Simulation summary

| Compound | Symmetry | Functional | Result |
|---|---|---|---|
| WRb2Br5Cl | Fmm2, #42 | r2SCAN+U+rVV10 | Rb 4p electron count per atom (filled states) 6.0; Rb 4p-band center vs. VBM (occupied states) -9.56 eV; W 5d electron count per atom (filled states) 4.3; W 5d-band center vs. VBM (occupied states) -3.05 eV; Br 4p electron count per atom (filled states) 5.5; Br 4p-band center vs. VBM (occupied states) -1.81 eV |
| GaIn6Bi17O36 | P1, #1 | r2SCANh | formation energy from the elements -1.4 eV atom⁻¹ |
| C27H34N6RuSi3 | R3, #146 | r2SCAN+rVV10 | m*h,∥c 46 m₀ |
| Ag2LaSrAs2 | P-3m1, #164 | PBEsol | K0 67 GPa |
| AlZnAsS | Pmn2_1, #31 | r2SCANh | calculated smallest valence-to-conduction band separation at the same k-point 2.29 eV; calculated fundamental gap including spin–orbit effects 2.26 eV; density ρ 3.91 g/cc; energy relative to the most stable decomposition products 11 meV/atom |
| Ir2YO6 | P-31m, #162 | r2SCAN | electron effective mass 6.80 m₀ |
| La3GaO | Pm-3m | r2SCAN+rVV10 | Ga 4p electron count per atom (filled states) 2.2; centroid of the occupied Ga 4p PDOS (EF = 0) -1.41 eV; O 2p electron count per atom (filled states) 4.6; centroid of the occupied O 2p PDOS (EF = 0) -5.63 eV |
| InAlS3 | P21/m | HSE06 | calculated smallest valence-to-conduction band separation at the same k-point 2.81 eV; calculated fundamental gap including spin–orbit effects 2.79 eV |
| Rh2MgK2O6 | R-3, #148 | HSE06 | calculated smallest valence-to-conduction band separation at the same k-point 1.28 eV |
| UBa2Cs3S6 | C2/m, #12 | r2SCAN+rVV10 | elastic stiffness constant C44 16.5 GPa; elastic stiffness constant C55 18.4 GPa; elastic stiffness constant C66 19.0 GPa; elastic stiffness constant C15 -4.8 GPa; elastic stiffness constant C25 6.5 GPa; elastic stiffness constant C35 1.4 GPa |
| ReMo2S3Se2Te | Cm | r2SCAN+D3(BJ) | formation energy from the elements -0.6 eV atom⁻¹ |
| P3121 GeO2(01-11) on Pmc21 ScAlN2(110) [wurtzite (10-10)], fit 3 | - | r2SCAN+rVV10 | shortest film–substrate distance 1.78 angstrom |